| Formula | Symmetry | Functional | Result |
|---|---|---|---|
| Au3 Ba1 Ga1 S4 | C2221, orthorhombic | r2SCAN | volume of the conventional unit cell 913.0 Å³; number of atoms in the cell 36; volume per atom 25.36 Å³ |
| Ag3 Cl8 Pa1 | C222, orthorhombic | r2SCAN+rVV10 | cell volume V 637.4 Å³; number of atoms in the cell 24 |
| Ag1 F5 Mg2 | Cmcm, orthorhombic | LDA | cell volume 382.2 Å³; number of formula units Z 4 |
| Pa1 Se4 Th3 | I4/mmm, tetragonal | r2SCAN+rVV10 | unit cell volume (Z = 2) 405.4 Å³; volume per atom 25.34 Å³ |